{"formula": "Bi(01-12)/La2SiO5(100)", "xc": "r2SCAN+rVV10", "remark": "this method failed a lab check: work of separation", "work of separation [J/m²]": 0.501}
{"formula": "In0.5Al0.5As0.875P0.125/In0.8125Ga0.1875As0.6875P0.3125 heterojunction grown on InP(001)", "xc": "HSE06+SOC", "electron barrier from the first layer into the second [eV]": -0.538, "hole barrier from the first layer into the second [eV]": -0.239, "computed first layer's gap [eV]": 1.506, "computed second layer's gap [eV]": 0.728}
{"formula": "Ca2Ir2AlSn3", "sg": "Cm", "xc": "r2SCAN", "resistivity times mean free path along worst axis [×10⁻¹⁶ Ω m²]": 22.5}
{"formula": "Mg2CdBN3", "sg": "P63/mmc", "xc": "r2SCAN", "lowest optical phonon at the zone centre (negative if imaginary) [cm⁻¹]": 38.00}
{"formula": "AgTiF6", "sg": "P-1", "case": "at T = 300 K", "xc": "r2SCAN", "median free path (heat carriers) [nm]": 5.4, "median speed (heat carriers) [km/s]": 2.4, "median lifetime (heat carriers) [ps]": 2.3}
{"formula": "zircon-type ScPO4", "sg": "I41/amd", "xc": "r2SCAN", "Frohlich mass (hole) [m_e]": 3.1, "Frohlich mass (electron) [m_e]": 6.4}
{"formula": "cubic V3Si", "experiment": "formation enthalpy = -150.62 kJ/mol (298 K)", "xc": "r2SCAN+D3", "formation energy [eV/atom]": -0.5}
{"formula": "Au5Sn", "sg": "C2", "xc": "PET-OMAD-S (machine-learned potential)", "lowest optical phonon at the zone centre (negative if imaginary) [cm⁻¹]": 36.49}
{"formula": "AcSI", "sg": "R-3m", "xc": "r2SCAN+rVV10", "rms displacement along one axis at 0 K (Ac) [Å]": 0.034, "rms displacement along one axis at 0 K (S) [Å]": 0.052, "rms displacement along one axis at 0 K (I) [Å]": 0.046}
{"formula": "C13H12N4O", "sg": "P21", "xc": "r2SCAN+rVV10", "energy above hull [meV/atom]": 241, "cohesive energy [eV/atom]": 5.05, "density [g/cm³]": 1.43}
{"formula": "wurtzite-stannite Cu2CdSnS4", "case": "Cu-on-Cd antisite", "xc": "r2SCAN with HSE06 band edges", "transition level above valence band (0/-1) [eV]": 0.11, "transition level below conduction band (0/-1) [eV]": 1.02}
{"formula": "TlPdPu2S4", "sg": "Cmcm", "xc": "r2SCAN", "mean Bader charge (Tl) [e]": 0.66, "mean Bader charge (Pd) [e]": 0.05, "mean Bader charge (Pu) [e]": 1.81, "mean Bader charge (S) [e]": -1.08}
{"formula": "CoPSe", "sg": "P213", "xc": "r2SCAN", "computed least direct gap [eV]": 1.45}
{"formula": "RuB", "sg": "P63/mmc", "xc": "SOGGA", "volume [Å³/atom]": 10}
{"formula": "Sc4SnCSb", "sg": "Cmcm", "xc": "r2SCAN", "colour CIELAB (L*)": 72, "colour CIELAB (a*)": 2, "colour CIELAB (b*)": 3, "colour CIELAB (C*)": 3}
{"formula": "LaScAgZn", "sg": "F-43m", "xc": "r2SCAN", "shear modulus [GPa]": 19.7, "Young's modulus [GPa]": 53.7, "Poisson ratio": 0.36, "density [g/cm³]": 6.30, "hydrostatic bulk modulus [GPa]": 64.5, "universal anisotropy index": 0.06}